Computed values

crystal  space group  method  result
tetragonal ScHf₇Os₈  #123  r2SCAN  unit-cell volume (16 atoms) 272.0 Å³; volume per atom 17.00 Å³
tetragonal CeTi₂Sn₂Sb  #99  MACE-MPA-0 (machine-learned potential)  unit-cell volume (6 atoms) 153.1 Å³